Calculated properties

MgMn2C (R3m)
functional: PBEsol+DMFT
Sommerfeld constant: 53.60 mJ/(mol K²)

VSeS (R-3m)
functional: PBEsol+DMFT
Sommerfeld constant: 9.183 mJ/(mol K²)

TiCo4Al3 (I4/mmm), at 12 GPa
functional: PBEsol+DMFT
Sommerfeld constant: 23.008 mJ/(mol K²)

VReSe3Te (Pm), -3% biaxial strain in the (001) plane
functional: PBEsol+DMFT
Sommerfeld constant: 5.100 mJ/(mol K²)

V2Ru2Pt3Au (Fmmm)
functional: PBEsol+DMFT
Sommerfeld constant: 28.672 mJ/(mol K²)

SrNbO3(11-20) surface (R-3c), 5.7 Å film
functional: PBEsol+DMFT
Sommerfeld constant: 14.205 mJ/(mol K²)

CoAuCu (P3m1)
functional: PBEsol+DMFT
Sommerfeld constant: 91.92 mJ/(mol K²)

Ti2In (P63/mmc)
functional: PBEsol+DMFT
Sommerfeld constant: 16.644 mJ/(mol K²)